DFT (r2SCAN) predicts that Co2SeS3 in P2_1 has a unit cell volume of 177.8 Å³ and a number of formula units Z of 2.

vdW-DF2 gives intermetallic La2Y2PtCu3 in Pmm2 a volume of the unit cell of 205.0 Å³ and a number of formula units Z of 1.

r2SCAN+rVV10 predicts that Cs2Mg8Te9 (cesium magnesium telluride) in Pm-3m has a unit-cell volume of 2018 Å³ and a number of atoms in the cell of 57.

DFT (PBEsol) predicts that LaZrTaO6 (lanthanum zirconium tantalum oxide) in P4_2nm has a conventional cell volume of 247.7 Å³, a number of atoms in the cell of 18 and a volume per atom of 13.76 Å³.

MS2 predicts that Ag2MoI4O14 in C2/c has a volume of the conventional unit cell (Z = 4) of 1224 Å³ and a volume per atom of 14.57 Å³.

HSEsol gives Mg11Cd4ZnTe16 (magnesium cadmium zinc telluride) in I-42m a volume of the unit cell of 2115 Å³ and a number of formula units Z of 2.

DFT (r2SCAN) predicts that Cu3SiO5 in C2 has a unit-cell volume (Z = 16) of 1682 Å³.

DFT (r2SCAN) predicts that MgCu5S3Te3 in P3m1 has a unit-cell volume of 258.7 Å³, a number of formula units Z of 1 and a volume per atom of 21.56 Å³.

DFT (r2SCAN) predicts that Ag3PS4 in P-43m has a unit cell volume (Z = 1) of 174.3 Å³.

r2SCAN+rVV10 predicts that CrSnTe3 in R-3 has a unit cell volume (hexagonal axes) of 882.9 Å³ and a number of formula units Z of 6.

DFT (PBEsol) gives HfCu3Se4 (hafnium copper selenide) in P-43m a unit cell volume (8 atoms) of 175.9 Å³ and a volume per atom of 21.98 Å³.

r2SCAN+rVV10 gives Cs6PdS2 (cesium palladium sulfide) in P-31m a unit cell volume (9 atoms) of 401.7 Å³.

DFT (r2SCAN) gives MnP-type RhSb a unit cell volume (Z = 4) of 149.0 Å³ and a volume per atom of 18.63 Å³.

hybrid DFT (HSE06) predicts that PbDy2S4 (lead dysprosium sulfide) in Pnma has a conventional cell volume (Z = 4) of 692.2 Å³ and a volume per atom of 24.72 Å³.

DFT (PBE) gives WC-type VN in P-6m2 a unit cell volume (2 atoms) of 17.24 Å³.

r2SCAN+rVV10 gives Ag2ZnI4 (silver zinc iodide) in I-42m a volume of the conventional unit cell (Z = 2) of 493.2 Å³.

DFT (r2SCAN) gives barium tetragermanate-type BaSi4O9 in P321 a unit cell volume (42 atoms) of 493.1 Å³ and a volume per atom of 11.74 Å³.

DFT (r2SCAN) predicts that SmRu3B2 in P6/mmm has a volume of the conventional unit cell of 79.56 Å³ and a number of formula units Z of 1.

DFT (PBE) predicts that GeSi2 in Cm has a volume of the unit cell of 514.0 Å³, a number of formula units Z of 8 and a volume per atom of 21.42 Å³.

r2SCAN+rVV10 gives SnF3 (tin fluoride) in P4_2/mcm a unit cell volume (Z = 4) of 232.2 Å³.

hybrid DFT (HSE06) gives Mg2BN2Cl in C2/c a unit cell volume of 358.9 Å³, a number of formula units Z of 4 and a volume per atom of 14.96 Å³.

DFT (r2SCAN) gives Pt2SbSe3 in P-3m1 a unit-cell volume (Z = 2) of 258.4 Å³.

DFT-LDA gives intermetallic CoAgSn4 in P4/mmm a volume of the conventional unit cell (Z = 1) of 128.0 Å³ and a volume per atom of 21.34 Å³.

rVV10 gives zinc-blende CdSe in F-43m a unit cell volume (Z = 4) of 239.7 Å³ and a volume per atom of 29.96 Å³.